Computed values

With HSE06, we obtain for Cs3NaSe2 (space group Ibam, No. 72) a calculated smallest valence-to-conduction band separation at the same k-point of 2.82 eV and a calculated fundamental gap including spin–orbit effects of 2.74 eV.

With HSE06, we obtain for Pd3PtRb2Se6 (space group P-3m1, No. 164) a calculated smallest valence-to-conduction band separation at the same k-point of 1.99 eV.